DFT results

PBEsol gives FeCo2Ir2ZnGa2 (No. 99) a DOS near E_F (about ±0.2 eV) of 0.321 states/eV per atom, a spin polarization near the Fermi level of -2.22 % and a maximum local spin moment of 2.844 μB. HSE06 gives RhIrNi2Al4 (No. 25) a DOS near E_F (about ±0.2 eV) of 0.290 states/eV per atom. r2SCAN+D3(BJ) gives KHg4Bi3 (No. 123) a DOS near E_F (about ±0.2 eV) of 0.357 states/eV per atom. r2SCAN gives the (111) surface plane of Ti2Rh6B (No. 225) (9.0 Å thick layer) a DOS near E_F (about ±0.2 eV) of 0.938 states/eV per atom. SCAN predicts that Mn4GaTl (No. 65) has a DOS near E_F (about ±0.2 eV) of 0.978 states/eV per atom. TASK predicts that Ti2Rh2In (No. 127) has a DOS near E_F (about ±0.2 eV) of 0.683 states/eV per atom. LDA gives Nb2CN (Pmma) a DOS near E_F (about ±0.2 eV) of 0.472 states/eV per atom. PBEsol predicts that Os6AlSi (No. 123) (lattice fixed to that of Ni6AlSi) has a DOS near E_F (about ±0.2 eV) of 1.050 states/eV per atom.